{"formula": "orthorhombic NaZnP", "sg": "No. 62", "xc": "LAK", "magnetic moment [μB per formula unit]": 0.00}
{"formula": "hexagonal VNi3P3", "sg": "No. 193", "xc": "r²SCAN+rVV10", "magnetic moment per formula unit [μB]": 0.00}
{"formula": "tetragonal Ba24RhSn7O40", "sg": "No. 82", "xc": "r²SCAN", "net magnetic moment [μB per formula unit]": 3.00}
{"formula": "As2Se3", "sg": "R-3m", "xc": "HSE06+D3", "net moment [μB/formula unit]": 0.00}
{"formula": "tetragonal LaRuGeSi2", "sg": "No. 107", "xc": "r²SCAN", "magnetic moment [μB/formula unit]": 0.00}
{"formula": "NaPrMn2O6", "sg": "Pmn21", "xc": "r²SCAN", "remark": "4f moments left out", "net moment [μB/formula unit]": 0.00}
{"formula": "Na5Si(PO4)3", "sg": "R-3", "xc": "GGA-PBEsol", "total spin moment [μB per formula unit]": 0.00}
{"formula": "MnRu2Sn", "sg": "Fm-3m", "xc": "GGA-PBEsol", "remark": "not the ground state", "magnetic moment [μB/formula unit]": 3.07}
{"formula": "tetragonal Co6AlGe", "sg": "No. 123", "xc": "r²SCAN", "total magnetic moment per formula unit [μB]": 9.18}
{"formula": "monoclinic AuReO4", "sg": "No. 15", "xc": "r²SCAN", "total magnetic moment [μB/formula unit]": 0.00}
{"formula": "orthorhombic Ca2V2S3O3", "sg": "No. 42", "xc": "GAM", "remark": "not the ground state", "net moment [μB/formula unit]": 2.0}
{"formula": "EuIn2As2", "sg": "P63/mmc", "xc": "RPBE", "total moment μ_tot [μB per formula unit]": 6.98}